Computed values

SrIn2Al2 (space group Imm2) / PBE+D3 / conventional cell volume (10 atoms) 255.8 Å³ / volume per atom 25.58 Å³
Tl2Cu9Se6 (space group P2_1/m) / DFT-r2SCAN / conventional cell volume (34 atoms) 674.6 Å³
AuAlWO6 (space group P222) / DFT-r2SCAN / volume of the conventional unit cell (36 atoms) 401.4 Å³
Fe2AlSi (space group P4/mmm) / WC / unit cell volume 43.73 Å³ / number of atoms in the cell 4
ordered Ba0.5Sr0.5TiO3 (space group Pmm2) / SevenNet-0 (machine-learned potential) / unit cell volume 129.5 Å³ / number of atoms in the cell 10
NbMoTe4 (space group P-3m1) / r2SCAN+rVV10 / cell volume (Z = 2) 318.7 Å³
V4GaC2As (space group P-6m2) / DFT-PBEsol / unit-cell volume (8 atoms) 92.57 Å³
Sc2PtAgAl4 (space group Amm2) / SevenNet-0 (machine-learned potential) / cell volume V 285.8 Å³ / number of atoms in the cell 16 / volume per atom 17.87 Å³
Co2Cu3 (space group Immm) / EAM (force field) / volume of the conventional unit cell 115.6 Å³ / number of formula units Z 2 / volume per atom 11.56 Å³
In3Ga3Sb2As4 (space group Cm) / DFT-PBEsol / unit-cell volume (Z = 2) 653.1 Å³ / volume per atom 27.21 Å³
AlSc2N3 (space group P-3m1) / MACE-MPA-0 (machine-learned potential) / unit-cell volume 63.04 Å³ / number of atoms in the cell 6
PuBrCl3 (space group Cmcm) / r2SCAN+rVV10 / cell volume V (Z = 4) 601.2 Å³ / volume per atom 30.06 Å³